At the DFT (r2SCAN) level, Al4 Fe15 Zn1 in P4/mmm, No. 123 shows an electron occupation of the 3d subshell per iron atom of 6.8, a Fe 3d-band center vs. E_F (occupied states) of -2.60 eV, an electron occupation of the 3d subshell per zinc atom of 9.9, a Zn 3d-band center vs. E_F (occupied states) of -7.45 eV, an electron occupation of the 3p subshell per aluminum atom of 2.6 and an Al 3p-band center vs. E_F (occupied states) of -3.95 eV.
According to DFT (r2SCAN), Ge2 La1 Zn2 in I4/mmm, No. 139 has an electron occupation of the 5d subshell per lanthanum atom of 2.3, a La 5d-band center vs. E_F (occupied states) of -2.79 eV, an electron occupation of the 4f subshell per lanthanum atom of 0.2, a La 4f-band center vs. E_F (occupied states) of -1.55 eV, an electron occupation of the 3d subshell per zinc atom of 10 and a Zn 3d-band center vs. E_F (occupied states) of -7.87 eV.
At the DFT (r2SCAN) level, CsNa2Cl3·2H2O in C2/c shows an electron occupation of the 5p subshell per cesium atom of 6.0, a centroid of the occupied Cs 5p PDOS (E_VBM = 0) of -5.92 eV, an electron occupation of the 2p subshell per oxygen atom of 5.0, a centroid of the occupied O 2p PDOS (E_VBM = 0) of -3.77 eV, an electron occupation of the 1s subshell per hydrogen atom of 0.4 and a centroid of the occupied H 1s PDOS (E_VBM = 0) of -6.50 eV.
According to DFT (r2SCAN), La1 Rh2 Zn4 in P4₂/mnm, No. 136 has an electron occupation of the 5d subshell per lanthanum atom of 2.4, a La 5d-band center vs. E_F (occupied states) of -2.82 eV, an electron occupation of the 4f subshell per lanthanum atom of 0.2, a La 4f-band center vs. E_F (occupied states) of -1.76 eV, an electron occupation of the 4d subshell per rhodium atom of 8.7 and a Rh 4d-band center vs. E_F (occupied states) of -2.23 eV.